(CO2)(TeF6) (#148); r²SCAN+rVV10; net magnetic moment 0.00 μB per formula unit
Hf4PdC3 (R-3m); r2SCAN; net magnetic moment 0.00 μB per formula unit
Fe3Cr5O12 (#146); r2SCAN; net moment 4.0 μB/formula unit
Sr3Co2O7 (#139); r²SCAN+U (remark: the magnetic order is undecided); total magnetic moment per formula unit 6.0 μB
manganese(II) selenide (MnSe) (#36); r²SCANh; net magnetic moment 0.00 μB per formula unit
iridium monoboride (IrB) (#216); r²SCAN+rVV10; magnetic moment 0.00 μB per formula unit
Pb2OBr2 (#72); r²SCAN+rVV10; net magnetic moment 0.00 μB/formula unit
SrHf3O7 (Cm); r2SCAN; magnetic moment per formula unit 0.00 μB